Formula & Space group & experiment & Theory & Shear modulus (Hill average) [GPa] & Young's modulus (Hill average) [GPa] & Elastic constant C11 [GPa] & Elastic constant C12 [GPa] & Elastic constant C44 [GPa] \\
\hline
rock-salt TiN & Fm-3m & shear modulus 192 GPa (cubic), Young's modulus 350 GPa, C11 625 GPa (cubic), C12 165 GPa (cubic), C44 163 GPa (cubic) & PET-OMat-S (machine-learned potential) & 153.3 & 388.6 & 531.1 & 151.8 & 133.0 \\